At the r2SCAN+rVV10 level, ZrO$_2$–Ta$_2$O$_5$–Y$_2$O$_3$ glass (69.3 mol% ZrO$_2$, 22.9 mol% Ta$_2$O$_5$, 7.8 mol% Y$_2$O$_3$) (remark: a learned potential made the glass) shows a vibrational entropy at 300 K of 2.36 k_B per atom and an energy of zero-point motion of 69.1 meV per atom.

Experimentally, TiSi2 (face-centred orthorhombic, Fddd) has a Sommerfeld coefficient of 3.36 mJ/(mol K²) (single crystal, low-temperature heat capacity). At the PBEsol+DMFT level, C49 TiSi2 in Cmcm shows an electronic specific heat coefficient of 1.800 mJ/(mol K²).

According to r²SCAN, Sr3Au3Si in C2/m has a formation energy relative to the convex hull of 37 meV per atom, an E$_{coh}$ of 3.65 eV/atom, a DOS at E$_F$ of 0.42 per eV per atom, an unrenormalised electronic heat capacity coefficient of 6.93 mJ/(mol K²), a density ρ of 7.57 g/cm^3 and a heat of formation with spin-orbit effects included of -0.751 eV/atom.

At the r²SCAN level, SrPuGe (strontium plutonium germanide) in P4/nmm, No. 129 shows a formation energy relative to the convex hull of 28 meV per atom, an E$_{coh}$ of 3.59 eV/atom, a DOS at E$_F$ of 1.01 per eV per atom, an unrenormalised electronic heat capacity coefficient of 7.17 mJ/(mol K²), a density ρ of 7.62 g/cm^3 and a heat of formation with spin-orbit effects included of -0.601 eV/atom.

At the r²SCAN level, MoSb$_2$ (molybdenum antimonide) in Cmc2$_1$, No. 36 shows a formation energy relative to the convex hull of 77 meV per atom, an E$_{coh}$ of 3.50 eV/atom, a DOS at E$_F$ of 0.14 per eV per atom, an unrenormalised electronic heat capacity coefficient of 0.99 mJ/(mol K²), a density ρ of 8.61 g/cm^3 and a heat of formation with spin-orbit effects included of 0.081 eV/atom.

At the r²SCAN level, Ba$_{13}$Y$_6$F$_{43}$ (barium yttrium fluoride) in R3, No. 146 shows a formation energy relative to the convex hull of 31 meV per atom, an E$_{coh}$ of 5.71 eV/atom, a DOS at E$_F$ of 0.20 per eV per atom, an unrenormalised electronic heat capacity coefficient of 29.1 mJ/(mol K²) and a density ρ of 5.13 g/cm^3.

At the r²SCAN level, MnPtCu$_4$ intermetallic in C2/m, No. 12 shows a formation energy relative to the convex hull of 95 meV per atom, an E$_{coh}$ of 4.24 eV/atom, a DOS at E$_F$ of 0.34 per eV per atom, an unrenormalised electronic heat capacity coefficient of 4.80 mJ/(mol K²), a density ρ of 10.97 g/cm^3 and a heat of formation with spin-orbit effects included of -0.151 eV/atom.

According to r²SCAN, monoclinic SiP2O7 in P21/c has a C$_v$(50 K) of 10 J/(mol K), a C$_v$(100 K) of 39 J/(mol K), a C$_v$(200 K) of 100 J/(mol K), a C$_v$(298 K) of 143 J/(mol K), a C$_v$(600 K) of 206 J/(mol K) and a C$_v$(1000 K) of 231 J/(mol K).

According to r2SCAN+U, harmonic, MgBeTe$_2$ (magnesium beryllium telluride) in I$\bar{4}$2d, No. 122 has a ratio of upper to lower edge of the lowest phonon band gap (r2SCAN+U, 1 if no gap) of 1.62, a zero-point energy (r2SCAN+U) of 39.2 meV per atom and a lattice vibrational entropy at 298 K from r²SCAN+U harmonic phonons of 129.2 J/(mol K).

At the r²SCAN level, Cu$_2$HgSiSeS$_3$ in Cm, No. 8 shows a C$_v$(50 K) of 62.4 J/(mol K), a C$_v$(100 K) of 112.8 J/(mol K), a C$_v$(200 K) of 162.4 J/(mol K), a C$_v$(298 K) of 180.0 J/(mol K), a C$_v$(600 K) of 194.4 J/(mol K) and a C$_v$(1000 K) of 197.6 J/(mol K).

According to r2SCAN+rVV10, Mg$_2$Al$_2$Se$_4$S in P$\bar{3}$m1, No. 164 has a C$_v$(50 K) of 54.0 J/(mol K), a C$_v$(100 K) of 120.6 J/(mol K), a C$_v$(200 K) of 182.7 J/(mol K), a C$_v$(298 K) of 203.4 J/(mol K), a C$_v$(600 K) of 218.7 J/(mol K) and a C$_v$(1000 K) of 222.3 J/(mol K).

According to r²SCAN, Cu2In2SiS6 in Cc has a C$_v$(50 K) of 81 J/(mol K), a C$_v$(100 K) of 152 J/(mol K), a C$_v$(200 K) of 219 J/(mol K), a C$_v$(298 K) of 245 J/(mol K), a C$_v$(600 K) of 266 J/(mol K) and a C$_v$(1000 K) of 272 J/(mol K).

According to r²SCAN, Ba$_3$Rh$_2$ZrO$_9$ (barium rhodium zirconium oxide) in P6$_3$/mmc, No. 194 has a formation energy relative to the convex hull of 0.0 meV per atom, an E$_{coh}$ of 5.68 eV/atom, a DOS at E$_F$ of 0.26 per eV per atom, an unrenormalised electronic heat capacity coefficient of 9.2 mJ/(mol K²) and a density ρ of 6.77 g/cm^3.

According to PET-OMat, harmonic, on a structure that the potential relaxed and DFT didn't, RuV$_2$O$_7$ (ruthenium vanadium oxide) in C2/m, No. 12 has an upper edge divided by lower edge of the lowest-frequency gap in the phonon spectrum computed with a machine-learning force field (1 without a gap) of 1.08, a vibrational zero-point energy calculated with a machine learning force field of 77.1 meV per atom and a vibrational entropy at 298 K from a machine-learning potential of 170 J/(mol K).

According to r2SCAN, harmonic, Hf$_3$NiPt$_2$ intermetallic in Cmcm, No. 63 has a r2SCAN ratio of the top to the bottom of the first phonon gap (1 if gapless) of 1.1, an E$_{ZPE}$ (r2SCAN) of 22.9 meV per atom and a vibrational contribution to the entropy at 298 K using the r²SCAN functional of 240.6 J/(mol K).

According to r²SCAN, Mg$_2$Pd$_9$Te (magnesium palladium telluride) in P4/mmm, No. 123 has a formation energy relative to the convex hull of 53 meV per atom, an E$_{coh}$ of 3.93 eV/atom, a DOS at E$_F$ of 0.84 per eV per atom, an unrenormalised electronic heat capacity coefficient of 23.6 mJ/(mol K²), a density ρ of 10.02 g/cm^3 and a heat of formation with spin-orbit effects included of -0.375 eV/atom.